According to r2SCAN+rVV10, amorphous Si69Zr24B7 oxide (remark: a learned potential made the glass; the cells have voids; this method failed its lab check; its conductivities tend to be low) has a kAF (T = 100 K) of 0.377 W/mK, a kAF (T = 150 K) of 0.503 W/mK, a kAF (T = 200 K) of 0.591 W/mK, a kAF (T = 250 K) of 0.655 W/mK, a kAF (T = 400 K) of 0.772 W/mK and a kAF (T = 500 K) of 0.816 W/mK.

According to DFT-r2SCAN, Pt₂B (P6₃/mmc) has an unscreened plasma energy of the conduction electrons of 5.96 eV, a lowest principal unscreened plasma frequency of 5.65 eV, a −Re(ε)/Im(ε) at a wavelength of 633 nm of 0.19, a total solar absorptance of an opaque surface of 37 %, a light transmittance τv of a 10 nm layer of 29 % and an average interband ε₂ between 800 and 2500 nm of 32.

According to DFT-PBEsol, the neutral Co vacancy (V_{Co}) in Al₆Co₂Rh₃Ru (P4/mmm) (48 atoms per supercell, pure elements as reference) has a formation energy of 1.47 eV.

At the DFT-r2SCAN level, Pt₄Pd₃Ge (I4/mmm) shows an ε′(633 nm) of -17 and an ε2 at 633 nm of 24.

According to DFT-r2SCAN, VTaTiZrN₂ (Pmm2) (superlattice, 1/1 stacking) has a DOS within ~0.4 eV of EF of 0.473 states/eV per atom.

At the HSE06 + spin-orbit coupling level, CB electrons in epsilon-indium monoselenide shows a (S²σ/τ)_max at T = 300 K of 1.4 ×10¹⁰ W/(m K² s) and a (S²σ/τ)_max at T = 600 K of 3.8 ×10¹⁰ W/(m K² s).

At the DFT-r2SCAN level, Y2Mg15Zn2 (R-3m) shows a CIE L* of 89, a CIE 1976 a* coordinate of 0.00, a b* coordinate in CIELAB colour space of -1 and a CIELAB chroma C* of 2.

According to DFT-r2SCAN, NaIO2F2 (Cmcm) has a shear modulus of 13.8 GPa, a tensile modulus of 36.2 GPa, a transverse contraction ratio of 0.31, a ρ_calc of 3.92 g/cc, a B of 31.0 GPa and a universal anisotropy index (5G_V/GR + KV/KR − 6) of 3.9.

At the DFT-HSE06 level, SnYTe (P4/nmm) shows a calculated band-gap energy (incl. SOC) of 0.00 eV.

At the r2SCAN + spin-orbit coupling level, holes in CaAs2 (P21/m) (remark: The undoped crystal's own electrons and holes change the coefficient by 10 μV/K or more up to 10¹⁹ per cm³ at 300 K, up to 10¹⁹ at 600 K and up to 10²⁰ at 900 K, and the second set's often at heavier doping and lower temperature too. Those values, of which some even have their sign reversed, hang on the overlap, and on giving electrons and holes the same relaxation time. r2SCAN can close a real gap) shows a S at carrier concentration 1e+20 cm⁻³ and T = 300 K of 43 uV/K and a S at carrier concentration 1e+21 cm⁻³ and T = 300 K of 37 uV/K.

At the DFT-r2SCAN level, Co2PdP (Cmcm) shows an ε′(633 nm) of -1.8 and an ε2 at 633 nm of 22.

At the DFT-r2SCAN level, PtRuMgSc (F4̄3m) shows a formation enthalpy of -0.73 eV/atom.

According to DFT-r2SCAN, W3Ir5 (Cmmm) has a W 5d orbital occupancy per atom of 4.9, a barycentre of the filled part of the W 5d band referenced to the Fermi energy of -3.65 eV, an Ir 5d orbital occupancy per atom of 7.8 and a barycentre of the filled part of the Ir 5d band referenced to the Fermi energy of -3.98 eV.

According to DFT-r2SCAN, Zn₂AuPd₉ (P4/mmm) has an elastic tensor component C11 of 203 GPa, an elastic tensor component C12 of 155 GPa, an elastic tensor component C13 of 160 GPa, an elastic tensor component C33 of 201 GPa, an elastic tensor component C44 of 69.9 GPa and an elastic tensor component C66 of 60.6 GPa.

According to DFT-r2SCAN, AlCuIrMg₃Y₃ (P6̄) has a CIE L* of 82, a CIE 1976 a* coordinate of 0.00, a b* coordinate in CIELAB colour space of 4 and a CIELAB chroma C* of 4.

At the r2SCAN with HSE06 band edges level, S-site N (N_{S}) in ScAgBaS₃ (Pnma) (4c position, (x, y, z) = (0.41, 0.25, 0.07), growth chemical potentials minimizing the defect's E_form) shows a defect formation energy of the +1 charge state for EF at the valence band edge of 3.58 eV, a defect formation energy of the 0 charge state for EF at the valence band edge of 3.56 eV and a defect formation energy of the -1 charge state for EF at the valence band edge of 3.60 eV.

At the DFT-r2SCAN level, IrFe₃ (100) (Fm3̄m) (outermost layer half a plane of Fe, subsurface FeIr) shows a shift of the outer Fe atoms toward the vacuum, relative to the slab midplane of -0.11 Å.

At the DFT-r2SCAN level, LaRhIrGe2 (P4/nmm) shows a formation enthalpy of -0.92 eV/atom.

At the HISS level, the (10-10) surface of Ta4Nb5 (P-3m1) (8.0 Å film) shows a work function φ of 3.88 eV.

According to DFT-r2SCAN, Zr4BTe4 (C2/m) has a Te 5p orbital occupancy per atom of 4.4 and a barycentre of the filled part of the Te 5p band referenced to the Fermi energy of -3.15 eV.

According to DFT (LDA), neptunium disilicide (C2/c) (biaxial ε∥ = +1.5%, (001) plane) (remark: doubtful: the result may have an error that comes from the set-up or the analysis) has a maximum site-projected spin moment of 3.312 Bohr magnetons.

At the r2SCAN and HSE06 level, ZnMnCr4Se8 (F-43m) shows an electronic part of the relative permittivity (εel) of 8.83, an ionic dielectric constant of 2.18, a refractive index of 2.97, an optical anisotropy Δn of 0.000, a below-gap reflectance of 0.246 and a high-frequency polarizability α∞ of 51.4 Å³ per formula unit.

According to DFT-r2SCAN, TaNpTlO₆ (Imma) has a shortest Ta–O bond length of 1.96 Å, a shortest Np–O bond length of 2.04 Å and a shortest Tl–O bond length of 2.72 Å.

According to r2SCAN + spin-orbit coupling, holes in the valence band of C₆H₁₂O₁₄P₂Zn (P1̄) (remark: The holes are so heavy that they may hop rather than move in bands, which the calculation assumes) has a (S²σ/τ)_max at T = 300 K of 5.1 ×10¹⁰ W/(m K² s), a (S²σ/τ)_max at T = 600 K of 5.5 ×10¹⁰ W/(m K² s) and a (S²σ/τ)_max at T = 900 K of 4.5 ×10¹⁰ W/(m K² s).